an InOCl/GeS heterobilayer was studied in r2SCAN+rVV10 with HSE06 band edges (remark: this method failed a lab check: barrier for holes), where its hole barrier from the lower sheet into the upper equals 3.22 eV.
a ZrSe₂/WTeSe heterobilayer was studied in r2SCAN+rVV10 with HSE06 band edges (remark: this method failed a lab check: barrier for holes), where its hole barrier from the lower sheet into the upper equals 0.530 eV.
a Bi₂Se₃/PbI₂ heterobilayer was studied in r2SCAN+rVV10 with HSE06 band edges (remark: this method failed a lab check: barrier for holes), where its hole barrier from the lower sheet into the upper equals -0.512 eV.
Within r2SCAN+rVV10 with HSE06 band edges, PdSe2 on WSeS (remark: this method failed a lab check: barrier for holes) is found to have a hole barrier from the lower sheet into the upper of 0.071 eV.
SnSe2 on BiBrTe was studied in r2SCAN+rVV10 with HSE06 band edges (remark: this method failed a lab check: barrier for holes), where its hole barrier from the lower sheet into the upper equals 0.538 eV.
a LaOBr/HfSe₃ heterobilayer was studied in r2SCAN+rVV10 with HSE06 band edges (remark: this method failed a lab check: barrier for holes), where its hole barrier from the lower sheet into the upper equals 2.23 eV.
Within r2SCAN+rVV10 with HSE06 band edges, a MgAl₂S₄/HfNBr heterobilayer (remark: this method failed a lab check: barrier for holes) is found to have a hole barrier from the lower sheet into the upper of -1.05 eV.
an InOBr/ZrSeS heterobilayer was studied in r2SCAN+rVV10 with HSE06 band edges (remark: this method failed a lab check: barrier for holes), where its hole barrier from the lower sheet into the upper equals 1.69 eV.
Sb2Te2Se on MoTe2 was studied in r2SCAN+rVV10 with HSE06 band edges (remark: this method failed a lab check: barrier for holes), where its hole barrier from the lower sheet into the upper equals 0.0855 eV.